Simulation summary

Formula	Space group	Method	Result
NbPd3Al2	P4/mmm	DFT-r2SCAN	volume of the unit cell (6 atoms) 88.92 Å³
GeSiO4	Cmmm	DFT (LDA)	unit cell volume 101.9 Å³; number of formula units Z 2
Mg6Zr3Sc5	Amm2	DFT-r2SCAN	volume of the unit cell (Z = 2) 653.7 Å³; volume per atom 23.35 Å³
NaHf2SnB3	P-3m1	DFT-r2SCAN	cell volume V (14 atoms) 209.3 Å³
rhombohedral beta-CuCNS	-	MACE-MPA-0 (machine-learned potential)	cell volume (hexagonal axes) 215.4 Å³; number of formula units Z 3
RhCu	P4/nmm	PET-OMAD-S (machine-learned potential)	volume of the conventional unit cell 50.21 Å³; number of atoms in the cell 4
Zr6RuTeSe	P-6	DFT-HSE06	volume of the conventional unit cell 184.7 Å³; number of atoms in the cell 9; volume per atom 20.53 Å³
Zn7Rh	Fm-3m	DFT-PBEsol	unit cell volume (32 atoms) 433.0 Å³
I2O5	P2_1/c	r2SCANh	cell volume 436.0 Å³; number of formula units Z 4
Sr3LaCo2Fe2O12	R3	r2SCAN+U	unit cell volume (hexagonal axes, 60 atoms) 677.4 Å³
HfTa2VC3	R3m	DFT-PBEsol	conventional cell volume (hexagonal axes, 21 atoms) 249.9 Å³
W	Pm-3n	BEEF-vdW	unit-cell volume (8 atoms) 131.5 Å³
Ba2ZrRuO6	P4/mmm	DFT-PBEsol	unit cell volume 136.2 Å³; number of formula units Z 1
Cu3P	Cmcm	r2SCAN+rVV10	unit-cell volume 198.1 Å³; number of formula units Z 4
RbCd2BO3Cl2	R32	DFT-r2SCAN	unit cell volume (hexagonal axes) 688.4 Å³; number of formula units Z 3
zincblende MgS	-	DFT-PBEsol	volume of the conventional unit cell (Z = 4) 180.2 Å³; volume per atom 22.53 Å³